Calculated properties

crystal	symmetry	system	method	work function φ [eV]
CdSnAsP	R3m	(0001) slab, As-terminated, with Sn beneath	r²SCAN+rVV10	5.42
MgZrSn	-	(001) surface slab, ~8 Å thick, indexed on the ordered crystal's axes, outermost Sn replaced by Si	r2SCAN	3.98
In2SnBi2	C2/m	(113) slab, SnBi-terminated, with In beneath	r²SCAN+rVV10	4.07
BaPt2Sn2	P21/m	(001) slab, Pt-terminated, with 2 Sn beneath	r2SCAN	4.93